{"formula": "AgCd2AlTe4", "sg": "I-4", "xc": "HSE06+D3", "unit cell volume (16 atoms) [Å³]": 500.6}
{"formula": "CdSiAs₂ (cadmium silicon diarsenide)", "sg": "No. 115", "xc": "r2SCAN", "unit cell volume [Å³]": 96.20, "number of atoms in the cell": 4}
{"formula": "TlHgF₃", "sg": "No. 221", "xc": "HSE06", "remark": "doubtful: two programs disagree under PBEsol", "unit cell volume (5 atoms) [Å³]": 95.38}
{"formula": "NaCeS₂", "sg": "No. 166", "xc": "HSE06", "volume of the unit cell (hexagonal axes, Z = 3) [Å³]": 300.1}
{"formula": "BaCa₂As₂", "sg": "No. 164", "xc": "PET-OMat-S (machine-learned potential)", "cell volume (5 atoms) [Å³]": 167.6}
{"formula": "Pb5HgSe3Te3", "sg": "P3m1", "xc": "HSE06", "cell volume V [Å³]": 373.7, "number of atoms in the cell": 12}
{"formula": "ScNi₂Al₅", "sg": "No. 71", "xc": "PBEsol", "unit cell volume (16 atoms) [Å³]": 246.6}
{"formula": "Au2AlInO4", "sg": "R-3m", "xc": "PET-OMat-S (machine-learned potential)", "unit cell volume (hexagonal axes) [Å³]": 319.3, "number of atoms in the cell": 24}
{"formula": "LaAsTe", "sg": "No. 62", "xc": "HSE06", "unit cell volume (12 atoms) [Å³]": 341.2}
{"formula": "NiInBi", "sg": "No. 186", "xc": "PET-OMat-S (machine-learned potential)", "unit-cell volume [Å³]": 137.2, "number of formula units Z": 2}
{"formula": "rutile ruthenium oxide", "xc": "PBEsol", "volume of the unit cell [Å³]": 61.67, "number of formula units Z": 2}
{"formula": "V₂SbTe", "sg": "No. 25", "xc": "PBEsol", "volume of the unit cell [Å³]": 161.5, "number of atoms in the cell": 8}
{"formula": "MgYPd4", "sg": "F-43m", "xc": "PBEsol", "unit-cell volume [Å³]": 416.3, "number of atoms in the cell": 24, "volume per atom [Å³]": 17.34}
{"formula": "Y₃ScC₂", "sg": "No. 166", "xc": "HSE06", "unit-cell volume (hexagonal axes) [Å³]": 781.0, "number of atoms in the cell": 36}
{"formula": "Co₃NiFe₄", "sg": "No. 229", "xc": "PBE", "unit-cell volume (16 atoms) [Å³]": 184.3}
{"formula": "Rb2KHg3Sb2", "sg": "R-3m", "xc": "r2SCAN", "volume of the conventional unit cell (hexagonal axes) [Å³]": 845.5, "number of atoms in the cell": 24}
{"formula": "CaBe2Ge2-type LaNi₂As₂", "xc": "r2SCAN", "unit cell volume [Å³]": 170.3, "number of formula units Z": 2}
{"formula": "Ni₂O(SO₄)", "sg": "No. 12", "xc": "r2SCAN+U", "unit-cell volume [Å³]": 387.8, "number of formula units Z": 4, "volume per atom [Å³]": 12.12}
{"formula": "Sn2PtS3Se3", "sg": "P3m1", "xc": "r2SCAN+rVV10", "conventional cell volume [Å³]": 207.7, "number of atoms in the cell": 9}
{"formula": "In₅N₂P₂As", "sg": "No. 160", "xc": "HSE06", "unit-cell volume (hexagonal axes) [Å³]": 653.1, "number of formula units Z": 3}
{"formula": "LaYN₂", "sg": "No. 123", "xc": "PBEsol", "volume of the unit cell (Z = 1) [Å³]": 65.12}
{"formula": "GeSi₂", "sg": "No. 74", "xc": "PET-OMat-S (machine-learned potential)", "cell volume [Å³]": 256.7, "number of atoms in the cell": 12}
{"formula": "SnSi₅", "sg": "No. 21", "xc": "GFN1-xTB (tight binding)", "unit cell volume [Å³]": 558.4, "number of atoms in the cell": 24}
{"formula": "ScPdSi", "sg": "No. 187", "xc": "LDA", "volume of the conventional unit cell [Å³]": 94.84, "number of atoms in the cell": 6}